We ran r2SCAN on tetragonal LaIr2As2 (P4/nmm) and found that its square root of the per-axis mean-square displacement (MSD) of La at 0 K is 0.034 Å, its square root of the per-axis mean-square displacement (MSD) of Ir at 0 K is 0.031 Å and its square root of the per-axis mean-square displacement (MSD) of As at 0 K is 0.037 Å.
We ran r2SCAN on monoclinic Sr2Al2GeO7 (P2_1) and found that its square root of the per-axis mean-square displacement (MSD) of Sr at 0 K is 0.041 Å, its square root of the per-axis mean-square displacement (MSD) of Al at 0 K is 0.044 Å, its square root of the per-axis mean-square displacement (MSD) of Ge at 0 K is 0.036 Å and its square root of the per-axis mean-square displacement (MSD) of O at 0 K is 0.058 Å.
We ran r2SCAN on trigonal Sr3Al2WO9 (P-3m1) and found that its square root of the per-axis mean-square displacement (MSD) of Sr at 0 K is 0.038 Å, its square root of the per-axis mean-square displacement (MSD) of Al at 0 K is 0.043 Å, its square root of the per-axis mean-square displacement (MSD) of W at 0 K is 0.025 Å and its square root of the per-axis mean-square displacement (MSD) of O at 0 K is 0.055 Å.
When HfAl4C4 (P-3m1) is calculated with r2SCAN, the square root of the per-axis mean-square displacement (MSD) of Hf at 0 K is 0.027 Å, the square root of the per-axis mean-square displacement (MSD) of Al at 0 K is 0.045 Å and the square root of the per-axis mean-square displacement (MSD) of C at 0 K is 0.051 Å.
We ran r2SCAN on rhombohedral KScS2 (R-3m) and found that its square root of the per-axis mean-square displacement (MSD) of K at 0 K is 0.059 Å, its square root of the per-axis mean-square displacement (MSD) of Sc at 0 K is 0.047 Å and its square root of the per-axis mean-square displacement (MSD) of S at 0 K is 0.051 Å.
When DyGa (Cmcm) is calculated with r2SCAN, the square root of the per-axis mean-square displacement (MSD) of Dy at 0 K is 0.035 Å and the square root of the per-axis mean-square displacement (MSD) of Ga at 0 K is 0.043 Å.
We ran r2SCAN on trigonal K2Mg2Si2O7 (P-31m) and found that its square root of the per-axis mean-square displacement (MSD) of K at 0 K is 0.052 Å, its square root of the per-axis mean-square displacement (MSD) of Mg at 0 K is 0.050 Å, its square root of the per-axis mean-square displacement (MSD) of Si at 0 K is 0.039 Å and its square root of the per-axis mean-square displacement (MSD) of O at 0 K is 0.054 Å.
We ran r2SCAN on monoclinic bismuth trioxide (P2_1/c) and found that its square root of the per-axis mean-square displacement (MSD) of Bi at 0 K is 0.034 Å and its square root of the per-axis mean-square displacement (MSD) of O at 0 K is 0.064 Å.
We ran r2SCAN on orthorhombic Ba2PaO4 (Pbam) and found that its square root of the per-axis mean-square displacement (MSD) of Ba at 0 K is 0.036 Å, its square root of the per-axis mean-square displacement (MSD) of Pa at 0 K is 0.028 Å and its square root of the per-axis mean-square displacement (MSD) of O at 0 K is 0.063 Å.
When trigonal barium tetragermanate (P321) is calculated with r2SCAN, the square root of the per-axis mean-square displacement (MSD) of Ba at 0 K is 0.040 Å, the square root of the per-axis mean-square displacement (MSD) of Ge at 0 K is 0.035 Å and the square root of the per-axis mean-square displacement (MSD) of O at 0 K is 0.056 Å.
We ran r2SCAN on monoclinic YAsP4 (P2_1/m) and found that its square root of the per-axis mean-square displacement (MSD) of Y at 0 K is 0.039 Å, its square root of the per-axis mean-square displacement (MSD) of As at 0 K is 0.042 Å and its square root of the per-axis mean-square displacement (MSD) of P at 0 K is 0.049 Å.
When monoclinic Ba3Y2Cu2PtO10 (C2/m) is calculated with r2SCAN, the square root of the per-axis mean-square displacement (MSD) of Ba at 0 K is 0.037 Å, the square root of the per-axis mean-square displacement (MSD) of Y at 0 K is 0.034 Å, the square root of the per-axis mean-square displacement (MSD) of Cu at 0 K is 0.039 Å, the square root of the per-axis mean-square displacement (MSD) of Pt at 0 K is 0.026 Å and the square root of the per-axis mean-square displacement (MSD) of O at 0 K is 0.058 Å.
We ran r²SCAN+U on cubic RbUO3 (Pm-3m) and found that its square root of the per-axis mean-square displacement (MSD) of Rb at 0 K is 0.045 Å, its square root of the per-axis mean-square displacement (MSD) of U at 0 K is 0.024 Å and its square root of the per-axis mean-square displacement (MSD) of O at 0 K is 0.064 Å.
We ran r²SCAN+U on cubic Ba2BiFeO6 (Fm-3m) and found that its square root of the per-axis mean-square displacement (MSD) of Ba at 0 K is 0.035 Å, its square root of the per-axis mean-square displacement (MSD) of Bi at 0 K is 0.025 Å, its square root of the per-axis mean-square displacement (MSD) of Fe at 0 K is 0.039 Å and its square root of the per-axis mean-square displacement (MSD) of O at 0 K is 0.063 Å.
We ran r²SCAN+U on triclinic K2Fe(SO4)2·2H2O (P-1) and found that its square root of the per-axis mean-square displacement (MSD) of K at 0 K is 0.064 Å, its square root of the per-axis mean-square displacement (MSD) of Fe at 0 K is 0.047 Å, its square root of the per-axis mean-square displacement (MSD) of H at 0 K is 0.145 Å, its square root of the per-axis mean-square displacement (MSD) of S at 0 K is 0.046 Å and its square root of the per-axis mean-square displacement (MSD) of O at 0 K is 0.068 Å.
We ran r²SCAN+rVV10 on RbEuI3 (Cmcm) and found that its square root of the per-axis mean-square displacement (MSD) of Rb at 0 K is 0.060 Å, its square root of the per-axis mean-square displacement (MSD) of Eu at 0 K is 0.044 Å and its square root of the per-axis mean-square displacement (MSD) of I at 0 K is 0.052 Å.
When monoclinic SrP3 (C2/m) is calculated with r2SCAN, the square root of the per-axis mean-square displacement (MSD) of Sr at 0 K is 0.045 Å and the square root of the per-axis mean-square displacement (MSD) of P at 0 K is 0.052 Å.
When Cu2In2SeS3 (C2) is calculated with r2SCAN, the square root of the per-axis mean-square displacement (MSD) of Cu at 0 K is 0.055 Å, the square root of the per-axis mean-square displacement (MSD) of In at 0 K is 0.041 Å, the square root of the per-axis mean-square displacement (MSD) of Se at 0 K is 0.043 Å and the square root of the per-axis mean-square displacement (MSD) of S at 0 K is 0.051 Å.
We ran r²SCAN+rVV10 on rhombohedral Ag2TeCl6 (R-3) and found that its square root of the per-axis mean-square displacement (MSD) of Ag at 0 K is 0.064 Å, its square root of the per-axis mean-square displacement (MSD) of Te at 0 K is 0.043 Å and its square root of the per-axis mean-square displacement (MSD) of Cl at 0 K is 0.067 Å.
When Hf3Ge2 (P4/mbm) is calculated with r2SCAN, the square root of the per-axis mean-square displacement (MSD) of Hf at 0 K is 0.030 Å and the square root of the per-axis mean-square displacement (MSD) of Ge at 0 K is 0.036 Å.
When rhombohedral GaRuF6 (R-3) is calculated with r2SCAN, the square root of the per-axis mean-square displacement (MSD) of Ga at 0 K is 0.037 Å, the square root of the per-axis mean-square displacement (MSD) of Ru at 0 K is 0.032 Å and the square root of the per-axis mean-square displacement (MSD) of F at 0 K is 0.060 Å.
When L10 MnPd is calculated with r2SCAN, the square root of the per-axis mean-square displacement (MSD) of Mn at 0 K is 0.042 Å and the square root of the per-axis mean-square displacement (MSD) of Pd at 0 K is 0.035 Å.
When monoclinic MgNiP2O7 (C2) is calculated with r²SCAN+U, the square root of the per-axis mean-square displacement (MSD) of Mg at 0 K is 0.054 Å, the square root of the per-axis mean-square displacement (MSD) of Ni at 0 K is 0.042 Å, the square root of the per-axis mean-square displacement (MSD) of P at 0 K is 0.039 Å and the square root of the per-axis mean-square displacement (MSD) of O at 0 K is 0.059 Å.
We ran r2SCAN on orthorhombic Er3Ag3Ga8 (Immm) and found that its square root of the per-axis mean-square displacement (MSD) of Er at 0 K is 0.035 Å, its square root of the per-axis mean-square displacement (MSD) of Ag at 0 K is 0.042 Å and its square root of the per-axis mean-square displacement (MSD) of Ga at 0 K is 0.044 Å.